{"compound": "Ti5O2", "space_group": "C2/c", "method": "PBEsol+DMFT", "electronic heat capacity coefficient γ [mJ/(mol K²)]": 9.058}
{"compound": "TiMo5", "space_group": "P-1", "method": "PBEsol+DMFT", "electronic heat capacity coefficient γ [mJ/(mol K²)]": 8.676}
{"compound": "dinickel silicide (Ni2Si)", "space_group": "Pmmn", "method": "PBEsol+DMFT", "electronic heat capacity coefficient γ [mJ/(mol K²)]": 3.033}
{"compound": "TiNiGeSi", "space_group": "Pmn21", "method": "PBEsol+DMFT", "electronic heat capacity coefficient γ [mJ/(mol K²)]": 2.712}
{"compound": "Ba3NiRu2Ir3Sb6", "space_group": "F222", "method": "PBEsol+DMFT", "electronic heat capacity coefficient γ [mJ/(mol K²)]": 23.84}
{"compound": "Ti2TaMoS8", "space_group": "Imm2", "method": "PBEsol+DMFT", "electronic heat capacity coefficient γ [mJ/(mol K²)]": 5.59}
{"compound": "LaY2Co4Pb2", "space_group": "C2/m", "system": "in the unit cell of LaY2Co4Ga2", "method": "PBEsol+DMFT", "electronic heat capacity coefficient γ [mJ/(mol K²)]": 32.427}
{"compound": "niobium(III) oxide (Nb2O3)", "space_group": "C2/c", "method": "PBEsol+DMFT", "electronic heat capacity coefficient γ [mJ/(mol K²)]": 3.025}
{"compound": "BiTiO3", "space_group": "R-3c", "method": "PBEsol+DMFT", "electronic heat capacity coefficient γ [mJ/(mol K²)]": 7.010}
{"compound": "Ru3GaGe2", "space_group": "P6/mmm", "method": "PBEsol+DMFT", "electronic heat capacity coefficient γ [mJ/(mol K²)]": 24.318}
{"compound": "PdAuO2", "space_group": "P2/m", "method": "PBEsol+DMFT", "electronic heat capacity coefficient γ [mJ/(mol K²)]": 2.848}
{"compound": "VAg", "space_group": "P4/nmm", "method": "PBEsol+DMFT", "electronic heat capacity coefficient γ [mJ/(mol K²)]": 6.020}
{"compound": "TiZn", "space_group": "P4/mmm", "system": "(101) surface plane, 4.5 Å slab", "method": "PBEsol+DMFT", "electronic heat capacity coefficient γ [mJ/(mol K²)]": 11.648}
{"compound": "InPtPd2", "space_group": "P4/mmm", "method": "PBEsol+DMFT", "electronic heat capacity coefficient γ [mJ/(mol K²)]": 5.520}
{"compound": "CuAg3Br4Cl4", "space_group": "C2/m", "method": "PBEsol+DMFT", "electronic heat capacity coefficient γ [mJ/(mol K²)]": 13.54}
{"compound": "Hf3TiP4", "space_group": "P3m1", "system": "at 7.5 GPa", "method": "PBEsol+DMFT", "electronic heat capacity coefficient γ [mJ/(mol K²)]": 4.984}